{"formula": "La2CoGa8", "sg": "P4/mmm, tetragonal", "case": "+2% uniaxial strain along [100]", "xc": "DFT-PBEsol", "calculated energy band gap [eV]": 0.0}
{"formula": "CuAu2F12", "sg": "C2/c", "xc": "DFT-r2SCAN", "net spin moment [μB per atom]": 0.1}
{"formula": "Ti6SiN4", "sg": "Cmcm, orthorhombic", "xc": "DFT-r2SCAN", "bulk modulus K [GPa]": 222}
{"formula": "ordered Ta0.2Nb0.8Mo", "sg": "P4/mmm, tetragonal", "xc": "DFT-r2SCAN", "bandwidth of hyperbolic dispersion [eV]": 0.00, "mean imaginary part of the interband dielectric function from 800 to 2500 nm": 31}